Simulation summary

At the r2SCAN+rVV10 level, Ca3CdZnAs2Se2 (No. 160) shows a magnetic moment of 0.00 μB per formula unit.
According to r2SCAN, cubic cerium(IV) oxide has a net moment of 0.00 μB per formula unit.
At the r2SCAN level, Mg2MnAl3 (No. 63) shows a total spin moment of 0.00 μB/formula unit.
At the r2SCAN level, YTa2Al4 (No. 139) shows a net moment per formula unit of 0.00 μB.
According to r2SCAN, TiCoRhZn (No. 216) has a magnetic moment of 0.00 μB/formula unit.
At the PBE+D3(BJ) level, CdCl2-type nickel dichloride (remark: other calculations of this phase find no net moment) shows a net moment per formula unit of 2.00 μB.
According to r2SCAN, Hf3NbNi2 (No. 227) has a magnetic moment of 0.00 μB/formula unit.
According to r2SCAN+U+rVV10, double perovskite Sr2NiReO6 (remark: the magnetic order is undecided) has a magnetic moment of 3.0 μB/formula unit.
According to r2SCAN, Cs2MnI6 (No. 225) has a magnetic moment of 3.07 μB per formula unit.
According to r2SCAN, Th2Mn3Os (No. 194) has a magnetic moment of 0.00 μB per formula unit.
According to r2SCAN, Cs2RbYF6 (P21/c) has a magnetic moment of 0.00 μB/formula unit.
At the r2SCAN level, HgNb2O6 (No. 60) shows a total spin moment of 0.00 μB/formula unit.
At the HSE06+D3 level, LiRuWO6 (No. 60) shows a magnetic moment of 0.00 μB per formula unit.
According to r2SCAN+rVV10, Tb5ThAs6 (No. 12) (remark: 4f moments left out) has a magnetic moment of 0.00 μB per formula unit.
According to r2SCAN, SrPd3B2 (No. 191) has a net moment per formula unit of 0.00 μB.
At the PBEsol level, BaPd3Zn2 (No. 191) shows a net magnetic moment of 0.00 μB/formula unit.
According to r2SCAN+rVV10, BiReO5 (No. 4) has a net magnetic moment per formula unit of 0.00 μB.
According to HSE06, AlGeP (No. 156) has a magnetic moment per formula unit of 0.00 μB.
According to r2SCAN+U, Cu2O(O2) (C2/c) has a total spin moment of 0.00 μB per formula unit.
According to PBEsol, CaTi2SnO6 (No. 38) has a total magnetic moment per formula unit of 0.00 μB.
At the r2SCAN level, orthorhombic lithium magnesium nitride shows a total spin moment per formula unit of 0.00 μB.
According to PBEsol, CoNi2B (Pnma) has a magnetic moment per formula unit of 1.39 μB.
At the PBEsol level, Cs2MgAu9 (No. 25) shows a total magnetic moment of 0.00 μB/formula unit.
According to r2SCAN, LaMn3AlN4 (No. 14) has a net moment of 0.00 μB/formula unit.
At the PBEsol level, MnFeS2O8 (No. 12) (remark: another spin order may be lower) shows a net moment of 9.0 μB/formula unit.
According to r2SCAN, K2ZrTeO6 (No. 225) has a total spin moment per formula unit of 0.00 μB.
According to r2SCAN+rVV10, CuC6O4N6H4 (P21/c) (remark: the magnetic order is undecided) has a magnetic moment of 1.00 μB/formula unit.
At the HSE06 level, IrPt2Ni (No. 47) (remark: another spin order may be lower) shows a total magnetic moment of 3.59 μB per formula unit.
At the LDA level, TiVS4 (P2/m) (remark: doubtful) shows a total spin moment of 0.00 μB/formula unit.
At the PBE level, Ta3Ir13 (P4/mmm) shows a total spin moment of 0.00 μB per formula unit.
According to r2SCAN, BCT-zinc(II) oxide has a magnetic moment per formula unit of 0.00 μB.
According to r2SCAN+rVV10, SnB4O7 (P21212) has a magnetic moment of 0.00 μB/formula unit.